Compound; Symmetry; Case; experimental value; Functional; Remark; Result
hexagonal lanthanum oxysulfide; P-3m1; -; -; strained cells' levels (r2SCAN, without spin-orbit coupling); -; holes' deformation potential 3.5 eV
CoFe5Ge6(010); P2/m; half a plane of Ge termination above Fe5CoGe2; -; r²SCAN; -; "mean surface energy 1.18 J/m²; mean tensile surface stress averaged over directions 2.2 N/m"
GaZnPtYb; Pnma; -; -; r²SCAN; -; "density 11.42 g/cm³; energy above competing phases 33 meV/atom; cohesive energy 3.83 eV/atom; states at Fermi level 0.79 per eV per atom"
Li3Ta7O19; P63/m; -; -; r²SCAN; elastically unstable; "elastic constant (C11) 261 GPa; elastic constant (C12) 267 GPa; elastic constant (C13) 93.9 GPa; elastic constant (C33) 379 GPa; elastic constant (C44) 77.7 GPa"
Ga2Co2Se5; P-3m1; -; -; HISS; -; calculated band gap 0.00 eV
triclinic nickel metavanadate(100); -; -; -; r2SCAN+U; -; surface energy 0.72 J/m2
CuIr2Sc3; P4/mmm; -; -; r²SCAN; -; "electrons per atom (filled shells, Sc 3d) 1.9; band centre from the Fermi level (filled shells, Sc 3d) -2.62 eV; electrons per atom (filled shells, Ir 5d) 8.1; band centre from the Fermi level (filled shells, Ir 5d) -3.04 eV; electrons per atom (filled shells, Cu 3d) 9.7; band centre from the Fermi level (filled shells, Cu 3d) -3.27 eV"
Ca2Au2ZnIn3; Cm; -; -; r²SCAN; -; "wavelength (dip in reflectance) 570 nm; reflectance (dip in reflectance) 55 %"
Cu2GdNaF8; I422; -; -; r²SCAN; -; "energy above hull 0.0 meV/atom; cohesive energy 4.56 eV/atom; density 5.08 g/cm³"
Ni9CoLa2; Immm; -; -; r²SCAN; -; "shear modulus 56 GPa; Young's modulus 149 GPa"
ZrMgN2; R-3m; under biaxial strain of -2% in the (0001) plane; -; HSE06; -; calculated band gap 1.83 eV
TiMg3BaN4; Cm; -; -; r2SCAN shifted to the HSE06 gap; -; "refractive index at long wavelengths 2.35; electronic permittivity 5.54; refractive index at 589 nm 2.48; birefringence at long wavelengths 0.102; birefringence at 589 nm 0.130; Abbe number 14"
FeZrHf2; Cmcm; -; -; r²SCAN; -; magnetic moment 0.00 μB/atom
platinum silicide (PtSi); Cmcm; -; PtSi (B31, Pnma): band gap = 0 eV (a metal, no gap); optB88-vdW; -; calculated band gap 0.00 eV
TmSeO3F; P2_1/c; -; -; r²SCAN; -; "electronic permittivity 3.42; ionic permittivity 7.12; refractive index 1.85; birefringence 0.147; reflectance below the gap 0.089; electronic polarisability 8.27 Å³ per formula unit"
In4HgTe3; P2/c; -; -; r2SCAN+rVV10; -; "rms displacement at 298 K (Hg, a) 0.142 Å; rms displacement at 298 K (Hg, b) 0.150 Å; rms displacement at 298 K (Hg, c) 0.157 Å; rms displacement at 298 K (In, a) 0.148 Å; rms displacement at 298 K (In, b) 0.154 Å; rms displacement at 298 K (In, c) 0.150 Å"
ZrSc2Sr3O9; P-3m1; -; -; PBEsol; -; calculated band gap 0.00 eV
CuAu-I ordered InGaAs2; P-4m2; vacancy of As next to a vacancy of Ga, an ordered alloy; -; r²SCAN; v_Ga can rearrange into a lower defect; "binding energy (positive if they attract) (v_As(+1) + v_Ga(-1) → v_As–v_Ga(0)) 1.45 eV; binding energy (positive if they attract) (v_As(+1) + v_Ga(-3) → v_As–v_Ga(-2)) 1.73 eV"
amorphous B66Zr16Al13Si5 oxynitride with 38% N; -; -; -; r2SCAN+rVV10; a learned potential made the glass; "density 2.896 g/cm³; Young's modulus 91.204 GPa; mean coordination of the cations 3.655; mean bond length 1.682 Å; formation energy -2.119 eV/atom"
germanium monoxide (GeO); P2_12_12_1; Ga_Ge; -; the study of a defect (r2SCAN, against HSE06's band edges); -; defect's formation energy in mid-gap, under the growth that favours it 0.88 eV
Sn2Sr2BaNa2; R-3m; -; -; r²SCAN; -; formation energy -0.54 eV/atom
pyrochlore La2Hf2O7; Fd-3m; -; -; MS2; -; formation energy -3.63 eV/atom
SrNiF4; Cmcm; -; -; HSE06; -; sizes of the largest moments within atomic spheres (Ni) 1.73 μB
Rh3MnH4; Pm-3m; -; -; r²SCAN; -; "absorption of a small sphere in water (400 to 700 nm) 13 μm²/μm³; absorption of a small sphere in water (700 to 1350 nm) 4.6 μm²/μm³"